DFT results

crystal, symmetry, case, theory, remark, result, observed
SiSb, C2/m, -, r2SCAN and r2SCAN+rVV10, -, highest polar LO phonon frequency 476 cm⁻¹, -
BiScCsH, "P3m1, no. 156", -, DFT-PBEsol, -, static dielectric constant 10.4, -
C₆H₄BrNO₃, "P2₁/c, no. 14", -, r2SCAN+rVV10, -, "conduction-band density-of-states effective mass 4.7 mₑ; conduction band effective density of states N_c at 300 K 2.6e+20 cm^-3; energy separation to the next conduction band 0.00 eV; hole effective mass m_p* 1.5 mₑ; m*_DOS,h 2.8 mₑ; effective density of states at the valence band edge at 300 K 1.2e+20 cm^-3", -
NaCl-type GaN, -, "(311) surface plane, terminated by a half-occupied layer of N over Ga, from the bulk band edges", DFT-HSE06, -, VBM depth below vacuum 6.47 eV, GaN (P63mc): surface ionisation energy 7.5 eV (p-type; sum of electron affinity and band gap)
GaTiZr₂, "P4/mmm, no. 123", on the lattice of Zr2TiSn, DFT-r2SCAN, -, mean nearest-neighbor separation 3.058 Å; average nearest-neighbor distance at the 12-coordinate Ga site 3.089 Å, -
DyNiO3, Pnma, -, DFT-HSE06, 4f levels left out, calculated E_g 0.00 eV, -
AuLa₃N₃, "P4/mmm, no. 123", +1.5% uniaxial strain along [100], PET-OMAD-S (machine-learned potential), -, atomic volume 18.4 Å^3/atom, -
Re₆Sr₂S₁₁, "R3̄c, no. 167", at 600 K, DFT-r2SCAN, -, lattice thermal conductivity 0.96 W m-1 K-1; isotopically pure κ_ph 0.97 W m-1 K-1; lattice thermal conductivity including grain-boundary scattering (100 nm grains) 0.77 W m-1 K-1; lattice thermal diffusivity 0.48 mm²/s; ρc_v 2.00 MJ/(m³ K); heat-capacity-weighted anharmonic linewidth (% of frequency) 2.5, -
SnPd₂Li₃, "Fddd, no. 70", -, DFT-r2SCAN, -, hyperbolic window width 0.00 eV; average interband contribution to Im(ε) in the 800–2500 nm range 27, -
α-MoHg₂O₄, -, -, r2SCAN + SOC, -, σ/τ at zero doping and T = 900 K 0.00010 ×10¹⁸ per Ω m s, -
Fe₅SrAs₃, "Cmcm, no. 63", -, DFT-r2SCAN, -, atomic volume 16.6 Å^3/atom, -
Sn₄Pt, "P4/nbm, no. 125", -, DFT-r2SCAN, -, shear modulus G 22.6 GPa; modulus of elasticity 61.1 GPa; Poisson's ratio ν 0.35; mass density 9.27 g/cm³; B 68.4 GPa; universal anisotropy index A^U 0.78, -
Zn₂Ag₂MgSr, "P3̄m1, no. 164", -, DFT-r2SCAN, -, ρλ figure of merit along the worst transport axis 25.3 ×10⁻¹⁶ Ω m², -
Ir₃RuO₈, "Immm, no. 71", -, DFT-r2SCAN, "may be too low, without LO-TO splitting", largest phonon frequency in the Brillouin zone 761 cm⁻¹, -
CoMnY₂Si₂C, "Cm, no. 8", -, DFT-r2SCAN, -, elastic stiffness constant C44 108 GPa; elastic stiffness constant C55 72.0 GPa; elastic stiffness constant C66 81.3 GPa; elastic stiffness constant C15 10.9 GPa; elastic stiffness constant C25 5.0 GPa; elastic stiffness constant C35 -22.9 GPa, -
MnRb₂I₂Cl₄, "I4/mmm, no. 139", -, r2SCAN+U+rVV10, -, manganese site moment 3.61 Bohr magnetons; iodine site moment -0.25 Bohr magnetons; chlorine site moment -0.06 Bohr magnetons, -
ordered Cd₀.₂₅Mg₀.₅Zn₀.₂₅S, "P3m1, no. 156", P3m1 order with 40% unlike pairs, DFT-PBEsol, -, energy relative to the P3m1 ordering with 20% unlike pairs 0.249 meV per atom, -
MnZnSn4, I4/mcm, -, DFT-r2SCAN, -, main component V_zz of the EFG tensor at Mn 1.09 ×10²¹ V/m²; EFG asymmetry parameter η at the Mn site 0.00; modulus of the manganese nuclear quadrupole coupling e²Qq/h 8.68 MHz; highest ν_NQR(Mn) 2.60 MHz; main component V_zz of the EFG tensor at Zn -3.63 ×10²¹ V/m²; EFG asymmetry parameter η at the Zn site 0.00, -
Sr2MgAu2Zn, Ibam, -, DFT-r2SCAN, -, ε′(633 nm) -6.3; Im(ε) at 633 nm 13, -
Al₃Cu₆Sr₂Ba, "C2/m, no. 12", -, DFT-r2SCAN, -, mass density 4.933 g/cm³; mean nearest-neighbor separation 2.623 Å; lattice parameter a 7.451 Å; lattice parameter b 12.91 Å; unit cell dimension c 5.961 Å; β (conventional cell) 114.5 °, -
PtTl₂Rb₂O₆, "C2/m, no. 12", -, DFT-r2SCAN, -, average volume of rubidium atoms by Bader partitioning 24.3 Å³; average volume of thallium atoms by Bader partitioning 17.3 Å³; average volume of platinum atoms by Bader partitioning 12.7 Å³; average volume of oxygen atoms by Bader partitioning 14.2 Å³, -
AlGaMg, "Pnma, no. 62", -, DFT-r2SCAN, -, interband ε_2 at 0.5 eV 50; interband ε_2 at 0.75 eV 42; interband ε_2 at 1 eV 43; interband ε_2 at 1.25 eV 48; interband ε_2 at 1.5 eV 47; interband ε_2 at 2 eV 47, -
Cmcm CaAg(001) on Fm-3m Yb(100), -, -, r2SCAN+rVV10, -, interface separation energy 1.35 J/m²; closest atomic contact across the interface 3.04 Å, -
SnIr₂As₄Te, "Pnnm, no. 58", -, DFT-r2SCAN, -, shear modulus G 75 GPa; modulus of elasticity 187 GPa, -
AlCuGeS₄, "I4̄, no. 82", "missing Ge atom, in the growth that favours it most", r2SCAN with HSE06 band edges, further charges may be stable, ΔE_f(q = +2) with the Fermi energy at the VBM 1.53 eV; ΔE_f(q = +1) with the Fermi energy at the VBM 1.30 eV; ΔE_f(q = 0) with the Fermi energy at the VBM 1.91 eV; ΔE_f(q = -1) with the Fermi energy at the VBM 3.92 eV; ΔE_f(q = -2) with the Fermi energy at the VBM 6.09 eV; ΔE_f(q = -3) with the Fermi energy at the VBM 8.83 eV, -
Ru₂Ca₂SrO₇, "Cmc2₁, no. 36", -, r2SCAN+rVV10, -, ΔH_f -2.30 eV/atom, -
Sn₂CuTeS₃, "R3̄m, no. 166", -, DFT-r2SCAN, -, r2SCAN gap without SOC 0.19 eV, -
SnMgSrCl₆, "P4₂nm, no. 102", -, r2SCAN+rVV10, -, "calculated direct gap E_g,dir with spin-orbit coupling included 3.91 eV", -
Zn₂CdS₃, "I4̄m2, no. 119", +1.5% biaxial strain in the (001) plane, AM05+U, -, electron band mass 0.17 mₑ, -
CuCr2O4, I41/amd, at 300 K, r2SCAN+U, -, frequency below which phonons contribute 50% of κ_L in 100 nm grains 132 cm⁻¹; frequency below which phonons contribute 90% of κ_L in 100 nm grains 334 cm⁻¹, -
Fe₃CaSi₂, "P6/mmm, no. 191", -, DFT-r2SCAN, -, average volume of calcium atoms by Bader partitioning 12.3 Å³; average volume of iron atoms by Bader partitioning 14.4 Å³; average volume of silicon atoms by Bader partitioning 16.0 Å³, -
ZnSrC₂O₆, "R3̄, no. 148", -, DFT-r2SCAN, -, lattice parameter a 4.907 Å; unit cell dimension c 16.63 Å; mass density 3.922 g/cm³; mean nearest-neighbor separation 1.492 Å; shortest Sr–X distance (X in the first shell) 2.534 Å; largest Sr–ligand distance in the first coordination shell 2.534 Å, -